Task: estimate the r²SCAN result for intermetallic Zr6MoAu (space group I4/mmm).
Answer: DOS(E_F) 0.95 per eV per atom

Task: estimate the r²SCAN result for La2IrAuC (space group P4/mmm).
Answer: DOS(E_F) 0.41 per eV per atom

Task: estimate the r²SCAN result for intermetallic TiNbMn2 (space group P4/mmm).
Answer: DOS(E_F) 0.51 per eV per atom

Task: estimate the r²SCAN result for CoRhTe4 (cobalt rhodium telluride) (space group P2_1/c).
Answer: DOS(E_F) 0.18 per eV per atom

Q: What does r²SCAN give for Ca4AgInN2 (calcium silver indium nitride) (space group Amm2)?
A: The DOS(E_F) is 0.24 per eV per atom.

Task: estimate the r²SCAN result for DyNiP (dysprosium nickel phosphide) (space group P6_3/mmc).
Answer: DOS(E_F) 0.46 per eV per atom

Task: estimate the r²SCAN result for tetragonal Mn3Ge.
Answer: DOS(E_F) 0.48 per eV per atom

Q: What does r²SCAN give for PuMnGe (plutonium manganese germanide) (space group P6_3/mmc)?
A: The DOS(E_F) is 1.37 per eV per atom.

Task: estimate the r²SCAN result for La12Mn5C15 (lanthanum manganese carbide) (space group P-62m).
Answer: DOS(E_F) 0.20 per eV per atom

Q: What does r²SCAN give for Ni5Rh6Pt (space group Cmmm)?
A: The DOS(E_F) is 1.12 per eV per atom.

Q: What does r²SCAN give for Ba2MgZn4Sn3 (space group P-4m2)?
A: The DOS(E_F) is 0.33 per eV per atom.

Task: estimate the r²SCAN result for Ta7P4 (tantalum phosphide) (space group C2/m).
Answer: DOS(E_F) 0.48 per eV per atom

Task: estimate the r²SCAN result for intermetallic InGa3Sn (space group P-1).
Answer: DOS(E_F) 0.41 per eV per atom

Task: estimate the r²SCAN result for Cu4AuZn (space group P6/mmm).
Answer: DOS(E_F) 0.28 per eV per atom

Task: estimate the r²SCAN result for intermetallic LaIr2Al3 (space group P6/mmm).
Answer: DOS(E_F) 0.40 per eV per atom

Q: What does r²SCAN give for V2Ni2Ga (space group Cmmm)?
A: The DOS(E_F) is 0.64 per eV per atom.